Calculated properties

A15 IrTi₃ in Pm-3n
functional: rVV10
conventional cell volume (Z = 2): 128.0 Å³

VAlCu₄O₈ in P2/m
functional: RPBE
conventional cell volume (Z = 1): 148.3 Å³
volume per atom: 10.59 Å³

CuSrBaSi in R3m
functional: r²SCAN+rVV10
conventional cell volume (hexagonal axes, Z = 3): 399.7 Å³

AlGaNSb in P3m1
functional: GGA-PBEsol
conventional cell volume: 74.25 Å³
number of formula units Z: 1

AgZn4Ga in C2/c
functional: r²SCAN
conventional cell volume: 380.2 Å³
number of formula units Z: 4

MoNi2Zn in P4/mmm
functional: r²SCAN
conventional cell volume (4 atoms): 48.91 Å³
volume per atom: 12.23 Å³

Pt₃ReSSe₇ in P3m1
functional: LDA
conventional cell volume (12 atoms): 235.9 Å³
volume per atom: 19.65 Å³

V₂Se₃SH₂ in Pm
functional: r²SCAN+D3(BJ)
conventional cell volume: 115.8 Å³
number of formula units Z: 1
volume per atom: 14.47 Å³

Zn₁₂SbAs₇O₂₄ in P1
functional: GGA-PBEsol
conventional cell volume: 686.2 Å³
number of formula units Z: 1
volume per atom: 15.60 Å³

Ra₂MnCmO₆ in Fm-3m
functional: r²SCAN+U
conventional cell volume: 589.2 Å³
number of atoms in the cell: 40

HgZn₂CdSe₂Te₂ in Cmm2
functional: r²SCAN
conventional cell volume: 460.1 Å³
number of formula units Z: 2

Pb₅Hg₂S₄Se₃ in R3m
functional: GGA-PBEsol
conventional cell volume (hexagonal axes): 1056 Å³
number of atoms in the cell: 42
volume per atom: 25.14 Å³

Na2GeO3 in Cmc21
functional: AM05
conventional cell volume: 339.0 Å³
number of atoms in the cell: 24

tetragonal WSi₂ in I4/mmm
functional: MACE-MPA-0 (machine-learned potential)
conventional cell volume: 81.06 Å³
number of formula units Z: 2

NaCl-type PrP
functional: GGA-PBEsol
conventional cell volume (Z = 4): 202.7 Å³
volume per atom: 25.34 Å³

TiZr₃Se₈ in P-43m
functional: GGA-PBEsol
conventional cell volume (12 atoms): 272.7 Å³